Calculations on orthorhombic AgScSnS4 (011) (Imma) (outermost layer half a layer of Sn, subsurface Ag, from the bulk band edges) with HSE yield a surface electron affinity of 5.2 eV.
Calculations on the (11-20) surface of CsAuF6 (R-3) (ending in F over F and F, from the bulk band edges) with r²SCAN yield a surface electron affinity of 6.3 eV.
Calculations on 12R-Cs2NaCrF6 (11-20) (outermost layer 2 F, subsurface Cs2NaCrF2, from the bulk band edges) with HSE yield a surface electron affinity of 1.7 eV.